DFT results

We ran DFT (PBEsol) on monoclinic Sr-Ca-La compound Sr6CaLa7 (Pm) and found that its volume of the unit cell is 568.3 Å³ and its number of formula units Z is 1.